Simulation summary

HSE06 hybrid DFT predicts that Sr2Pb2HoCu3O8 in P21/c (remark: 4f moments left out) has a largest absolute integrated magnetization in any Cu atomic sphere of 0.68 μB.
HSE06 hybrid DFT gives BaCuIrO5 in P-1 a largest absolute integrated magnetization in any Ir atomic sphere of 1.10 μB, a largest absolute integrated magnetization in any Cu atomic sphere of 0.64 μB and a largest absolute integrated magnetization in any O atomic sphere of 0.22 μB.
HSE06 hybrid DFT gives GaCrF6 in R-3 a largest absolute integrated magnetization in any Cr atomic sphere of 2.44 μB.
HSE06 hybrid DFT gives Cs2RbMnO4 in Imm2 a largest absolute integrated magnetization in any Mn atomic sphere of 1.58 μB.